crystal, symmetry, theory, remark, "energy of mixing ΔE_mix (reference states: Fe3Pt4Ni2 and Fe3Pd4Ni2, both in space group C2/m) [meV/atom]"
monoclinic Fe3PdPt3Ni2, Cm, OFR2, doubtful: it includes the strain energy of another functional's geometry, 1.16